PBE gives Rb2Mn3S4 (Ibam) a volume per atom of 24 Å³/atom.
PET-OMAD-S (machine-learned potential) predicts that Cl3Cs2Rb (P-3m1, No. 164) has a volume per atom of 32 Å³/atom.
r²SCAN+U predicts that CrLi2NiO4 (P2/m, No. 10) has a volume per atom of 9 Å³/atom.
r²SCAN+U predicts that Mo2NiO6 (C2/m, No. 12) has a volume per atom of 12 Å³/atom.